Calculated properties

[DFT-r2SCAN] Ba3NF3 (P21/m): heat capacity per unit mass at constant volume and 298 K = 0.340 J/(g K)
[DFT-r2SCAN] BeZnGe2As4 (I-4): heat capacity per unit mass at constant volume and 298 K = 0.344 J/(g K)
[r2SCAN+rVV10] CdI2-type magnesium iodide: heat capacity per unit mass at constant volume and 298 K = 0.260 J/(g K)
[DFT-r2SCAN] Li3Sc3ZrSe8 (R-3m): heat capacity per unit mass at constant volume and 298 K = 0.402 J/(g K)
[DFT-r2SCAN] Ba4Ga2O7 (P21/c): heat capacity per unit mass at constant volume and 298 K = 0.344 J/(g K)
[r2SCAN+U] Li7UO6 (R3): heat capacity per unit mass at constant volume and 298 K = 0.678 J/(g K)
[DFT-r2SCAN] SrBi2Al2O7 (R32): heat capacity per unit mass at constant volume and 298 K = 0.334 J/(g K)
[r2SCAN+rVV10] CaYBiSe4 (P2/m): heat capacity per unit mass at constant volume and 298 K = 0.258 J/(g K)